Computed values

- MnTe2 (manganese ditelluride) in P-3m1, trigonal: rVV10 B0 36 GPa; vs experimental value: MnTe2 (pyrite, Pa-3): bulk modulus = 32.4 GPa
- SrPb2MnBr8 (strontium lead manganese bromide) in P2/m, monoclinic: HSE06 calculated electronic band gap 3.87 eV
- LuGaSe2 (lutetium gallium selenide) in R-3m, rhombohedral: r2SCAN+rVV10 basal-plane hole effective mass 0.26 m_0, hole effective mass along the c axis 0.15 m_0
- C2H4AgN5O5 in Cc: r2SCAN+rVV10 NN N–H separation 1.02 Å, NN C–O separation 1.22 Å, NN O–N separation 1.24 Å, NN C–N separation 1.37 Å, NN Ag–N separation 2.31 Å
- V2NiPt6 in Fmmm: r²SCAN on-site magnetic moment m_V 1.13 Bohr magnetons, on-site magnetic moment m_Ni 0.39 Bohr magnetons
- Rb4LiCu3F12 (rubidium lithium copper fluoride) in I4/mmm, tetragonal: r²SCAN per-atom electron population of the occupied Rb(4p) states 6.0, band center ε_4p − E_VBM of occupied Rb states -8.29 eV, per-atom electron population of the occupied Cu(3d) states 9.0, band center ε_3d − E_VBM of occupied Cu states -2.82 eV, per-atom electron population of the occupied F(2p) states 5.7, band center ε_2p − E_VBM of occupied F states -3.30 eV
- CsCuBr3 in C2221, (110) surface, ending in Cs over Br, from the bulk band edges: r2SCAN+rVV10 surface electron affinity (EA) 4.88 eV
- BiMgO(PO4) in P2_1/c, monoclinic, absolute temperature 300 K: r²SCAN wavenumber below which vibrational modes carry 50% of the heat current 44 cm⁻¹, wavenumber below which vibrational modes carry 90% of the heat current 183 cm⁻¹